Calculated properties

When tetragonal ordered ZrIn₀.₅Al₀.₅ (space group I4/mmm) is calculated with PET-OMat-S (machine-learned potential), the volume is 20.8 Å³/atom.
We ran PET-MAD-S 1.6 (machine-learned potential) on tetragonal TaIr₂Ga (space group I4/mmm) and found that its volume is 15.2 Å³/atom.
We ran r²SCAN+rVV10 on tetragonal CaTeSe₂ (space group P4/mmm) and found that its resistivity times mean free path along worst axis is 12.4 ×10⁻¹⁶ Ω m².
We ran r2SCAN meta-GGA on cubic Ta₄Ir₂N (space group Fd3̄m) and found that its reflectance (450 nm) is 46 %, its reflectance (550 nm) is 53 %, its reflectance (633 nm) is 58 % and its reflectance (650 nm) is 60 %.
We ran r²SCAN+U on γ-MnO(OH) (space group P21/c) and found that its elastic constant (C44) is 58.9 GPa, its elastic constant (C55) is 93.5 GPa, its elastic constant (C66) is 69.4 GPa, its elastic constant (C15) is 16.6 GPa, its elastic constant (C25) is 5.1 GPa and its elastic constant (C35) is 48.1 GPa.
We ran r2SCAN meta-GGA on hexagonal SrAg₂Au₃ (space group P6/mmm) and found that its reflectance (450 nm) is 40 %, its reflectance (550 nm) is 74 %, its reflectance (633 nm) is 79 % and its reflectance (650 nm) is 80 %.
We ran r2SCAN meta-GGA on tetragonal Sr₂MnPd₄As₃ (space group P4̄m2) and found that its quadrupole coupling size (Mn) is 20.6 MHz and its highest NQR line (Mn) is 6.18 MHz.
We ran r²SCAN+rVV10 with HSE06 band edges on tungsten incorporated on the niobium sublattice in rhombohedral LiNbCl₆ (space group R3̄) (remark: The perfect crystal gains by a distortion that a defect or a carrier set off in another calculation, so it is probably unstable at 0 K, and these numbers are for the undistorted form) and found that its unpaired electrons (charge +1) is 0.00, its unpaired electrons (charge 0) is 1 and its unpaired electrons (charge -1) is 2.